Calculated properties

When Fr2NpO4 (francium neptunium oxide) (No. 139) is calculated with r2SCAN, the energy above hull is 0.0 meV/atom, the density is 8.26 g/cm³ and the formation energy with spin-orbit coupling is -2.675 eV/atom. We ran r2SCAN+U on CuH4Na2O4 (No. 33) and found that its energy above hull is 0.0 meV/atom and its density is 2.98 g/cm³. When CsRbMoS4 (cesium rubidium molybdenum sulfide) (No. 11) is calculated with r2SCAN+rVV10, the energy above hull is 5 meV/atom, the cohesive energy is 4.00 eV/atom and the density is 3.36 g/cm³. We ran r2SCAN+rVV10 on Fr2NaInBi2 intermetallic (No. 72) and found that its energy above hull is 0.0 meV/atom, its density is 6.66 g/cm³, its formation energy with spin-orbit coupling is -0.534 eV/atom and its states at Fermi level with spin-orbit coupling is 0.009 per eV per atom.